DFT results

r2SCAN with HSE06 band edges gives the point defect Na_Cs in CsNO2 (caesium nitrite) (space group P3121, trigonal) a (0/+) defect level above the top of the valence band of 1.56 eV and a (0/+) defect level below the bottom of the conduction band of 2.73 eV.

HSE06 gives the point defect F_S in ZrSnS3 (space group Pnma, orthorhombic) (4c site (0.17, 0.25, 0.49)) a (0/+) defect level above the top of the valence band of 1.50 eV and a (0/+) defect level below the bottom of the conduction band of 0.02 eV.

r2SCAN predicts that Te on Zr's site in amorphous ZrO2 (mean over sites) (remark: the same calculation in HSE06 failed its lab check; a learned potential made the glass) has a (+/2+) defect level above the top of the valence band of 1.81 eV, a (0/+) defect level above the top of the valence band of 1.00 eV, a (-/0) defect level above the top of the valence band of 3.57 eV and a (0/2+) defect level above the top of the valence band of 1.41 eV.

r2SCAN predicts that the point defect Cl_i in a-Y40O60 (at.%) (avg. over sites) (remark: the same calculation in HSE06 failed its lab check; a learned potential made the glass) has a (-/0) defect level above the top of the valence band of 0.42 eV and a (-/+) defect level above the top of the valence band of 0.57 eV.

HSE06 predicts that Si on B's site in Ca4LaO(BO3)3 (space group Cm) (site 4b at 0.31 0.2 0.76) has a (-/+) defect level above the top of the valence band of 4.54 eV and a (-/+) defect level below the bottom of the conduction band of 1.52 eV.

r2SCAN with HSE06 band edges predicts that the point defect Sn_In in Bi3InMo2O12 (space group C2/c, monoclinic) (remark: further charges may be stable) has a (0/+) defect level above the top of the valence band of 3.18 eV and a (0/+) defect level below the bottom of the conduction band of 0.78 eV.

r2SCAN gives the point defect N_i in a-In40O60 (at.%) (avg. over sites) (remark: the same calculation in HSE06 failed its lab check; a learned potential made the glass) a (0/+) defect level above the top of the valence band of 1.62 eV, a (-/0) defect level above the top of the valence band of 1.84 eV, a (2-/-) defect level above the top of the valence band of 1.90 eV, a (3-/2-) defect level above the top of the valence band of 1.66 eV, a (-/+) defect level above the top of the valence band of 1.73 eV and a (2-/0) defect level above the top of the valence band of 1.87 eV.

r2SCAN with HSE06 band edges gives the point defect Ga_i in Sr5Ga6O14 (space group P21/c, monoclinic) (remark: further charges may be stable) a (+/3+) defect level above the top of the valence band of 2.64 eV and a (+/3+) defect level below the bottom of the conduction band of 2.12 eV.

r2SCAN with HSE06 band edges gives the point defect V_Ba in tetragonal double perovskite barium yttrium tantalate (remark: further charges may be stable) a (-/2+) defect level above the top of the valence band of 0.42 eV, a (-/2+) defect level below the bottom of the conduction band of 4.64 eV, a (2-/-) defect level above the top of the valence band of 0.91 eV and a (2-/-) defect level below the bottom of the conduction band of 4.15 eV.

HSE06 gives the point defect B_Si in β-moly disilicide (space group P6222, hexagonal) a (-/0) defect level above the top of the valence band of 0.00 eV and a (-/0) defect level below the bottom of the conduction band of 0.54 eV.

HSE06 predicts that the point defect Al_i in Al2(CN2)3 (space group R-3c, rhombohedral) has a (+/3+) defect level above the top of the valence band of 2.17 eV, a (+/3+) defect level below the bottom of the conduction band of 2.00 eV, a (-/+) defect level above the top of the valence band of 2.96 eV, a (-/+) defect level below the bottom of the conduction band of 1.22 eV, a (3-/-) defect level above the top of the valence band of 3.74 eV and a (3-/-) defect level below the bottom of the conduction band of 0.43 eV.

HSE06 gives O on Sb's site in Sr2ZnSbP (space group P21/m) (remark: further charges may be stable) a (-/+) defect level above the top of the valence band of 0.44 eV and a (-/+) defect level below the bottom of the conduction band of 0.56 eV.

HSE06 predicts that the O_i-Zr_Ga complex in beta-gallium sesquioxide (space group C2/m, monoclinic) has a (+/2+) defect level above the top of the valence band of 0.86 eV, a (+/2+) defect level below the bottom of the conduction band of 3.32 eV, a (-/+) defect level above the top of the valence band of 2.43 eV and a (-/+) defect level below the bottom of the conduction band of 1.76 eV.

r2SCAN with HSE06 band edges predicts that a Sm-on-Mg substitution in ordered inverse spinel magnesium gallate (space group P4₁22, no. 91) (remark: further charges may be stable; 4f levels left out) has a (0/+) defect level above the top of the valence band of 4.71 eV and a (0/+) defect level below the bottom of the conduction band of 0.04 eV.

DD-RSH-CAM predicts that the point defect W_Ta in M-type yttrium orthotantalate has a (0/+) defect level above the top of the valence band of 4.24 eV, a (0/+) defect level below the bottom of the conduction band of 2.74 eV, a (-/0) defect level above the top of the valence band of 5.08 eV, a (-/0) defect level below the bottom of the conduction band of 1.90 eV, a (3-/-) defect level above the top of the valence band of 6.49 eV and a (3-/-) defect level below the bottom of the conduction band of 0.50 eV.

r2SCAN+rVV10 with HSE06 band edges predicts that the point defect I_Te in Nb2SiTe4 (space group P21/c, monoclinic) (on the 4e position, fractional coordinates 0.12, 0.73, 0.88) has a (0/+) defect level above the top of the valence band of 0.26 eV and a (0/+) defect level below the bottom of the conduction band of 0.12 eV.

r2SCAN with HSE06 band edges gives the point defect N_O in In4Sn3O12 (space group P1, triclinic) (1a site at (0.57, 0.1, 0.46)) (remark: further charges may be stable) a (-/3+) defect level above the top of the valence band of 1.68 eV and a (-/3+) defect level below the bottom of the conduction band of 1.07 eV.

r2SCAN predicts that the Si_Hf-La_Hf complex in HfSiO4 (hafnium(IV) silicate) (space group I41/amd, tetragonal) has a (-/0) defect level above the top of the valence band of 0.39 eV, a (2-/-) defect level above the top of the valence band of 4.58 eV and a (3-/2-) defect level above the top of the valence band of 5.19 eV.

r2SCAN+rVV10 with HSE06 band edges predicts that the point defect As_S in hexagonal gallium monosulfide has a (-/0) defect level above the top of the valence band of 0.55 eV and a (-/0) defect level below the bottom of the conduction band of 1.78 eV.

r2SCAN with HSE06 band edges predicts that the point defect C_i in zinc-blende gallium monoarsenide has a (0/+) defect level above the top of the valence band of 0.36 eV and a (0/+) defect level below the bottom of the conduction band of 0.99 eV.

HSE06 gives the point defect Mo_Ti in ordered PbZr0.5Ti0.5O3 (space group R3m, rhombohedral) a (2-/-) defect level above the top of the valence band of 3.08 eV and a (2-/-) defect level below the bottom of the conduction band of 0.82 eV.

HSE06 predicts that C on N's site next to Sc on Al's site in wurtzite AlN (space group P63mc) (remark: C_N–Sc_Al(+4) may not be converged) has a (3+/4+) defect level above the top of the valence band of 0.27 eV and a (3+/4+) defect level below the bottom of the conduction band of 5.33 eV.

HSE06 predicts that the point defect Se_Cd in ordered Mg0.5Cd0.5Se (space group P3m1, trigonal) (remark: further charges may be stable) has a (+/2+) defect level above the top of the valence band of 0.33 eV, a (+/2+) defect level below the bottom of the conduction band of 2.04 eV, a (0/+) defect level above the top of the valence band of 0.67 eV, a (0/+) defect level below the bottom of the conduction band of 1.69 eV, a (2-/0) defect level above the top of the valence band of 1.88 eV and a (2-/0) defect level below the bottom of the conduction band of 0.48 eV.

DD-RSH-CAM predicts that the point defect Pb_Hf in polar orthorhombic hafnium(IV) oxide (space group Pca21, orthorhombic) has a (2-/0) defect level above the top of the valence band of 3.68 eV and a (2-/0) defect level below the bottom of the conduction band of 3.50 eV.

HSE06 gives the point defect Si_N in α-phosphorus(V) nitride (space group C2/c, monoclinic) (8f lattice site located at 0.14, 0.36, 0.9) a (2+/3+) defect level above the top of the valence band of 0.27 eV, a (2+/3+) defect level below the bottom of the conduction band of 4.79 eV, a (+/2+) defect level above the top of the valence band of 0.99 eV, a (+/2+) defect level below the bottom of the conduction band of 4.07 eV, a (0/+) defect level above the top of the valence band of 1.19 eV and a (0/+) defect level below the bottom of the conduction band of 3.87 eV.

r2SCAN with HSE06 band edges gives the point defect Ge_Y in Y3CuGeS7 (space group P63, hexagonal) a (-/0) defect level above the top of the valence band of 0.63 eV and a (-/0) defect level below the bottom of the conduction band of 2.23 eV.

r2SCAN predicts that the point defect V_W in 2H-tungsten(IV) selenide (remark: at or just beyond a band edge in HSE06) has a (0/+) defect level above the top of the valence band of -0.21 eV.

HSE06 gives the point defect Mg_Sn in MgSnN2 (magnesium tin nitride) (space group Pna21, orthorhombic) a (2-/-) defect level above the top of the valence band of 1.30 eV and a (2-/-) defect level below the bottom of the conduction band of 0.97 eV.

DD-RSH-CAM gives O vacancy in Sr3WO6 (space group P21/c) (remark: further charges may be stable; From another starting structure this defect rearranged the whole cell, so a lower form exists, its energies are upper limits, and its levels may be wrong) a (+/2+) defect level above the top of the valence band of 4.57 eV, a (+/2+) defect level below the bottom of the conduction band of 1.38 eV and a (0/+) defect level above the top of the valence band of 5.02 eV.

HSE06 gives the point defect Li_i in Mg3Sb2 (trimagnesium diantimonide) (space group P-3m1, trigonal) a (0/+) defect level above the top of the valence band of 0.62 eV and a (0/+) defect level below the bottom of the conduction band of 0.00 eV.

DD-RSH-CAM predicts that the point defect Hf_i in Ca6HfO8 (space group Fm-3m, cubic) (remark: further charges may be stable) has a (3+/4+) defect level above the top of the valence band of 5.31 eV, a (3+/4+) defect level below the bottom of the conduction band of 2.46 eV, a (0/+) defect level above the top of the valence band of 6.02 eV and a (0/+) defect level below the bottom of the conduction band of 1.75 eV.

HSE06 gives the point defect C_Si in a-Al25Si12.5O62.5 (at.%) (avg. over sites) (remark: this method failed its lab check; a learned potential made the glass; HSE06 spreads holes too much in silica; the carrier often lies away from the defect) a (0/+) defect level above the top of the valence band of 0.60 eV and a (0/+) defect level below the bottom of the conduction band of 5.14 eV.